Computed values

When Ga5B3N7Sb (P3m1) is calculated with rVV10, the conventional cell volume is 183.2 Å³ and the number of atoms in the cell is 16.
When rock-salt MgSe (Fm-3m) is calculated with PBEsol, the conventional cell volume is 161.7 Å³ and the number of formula units Z is 4.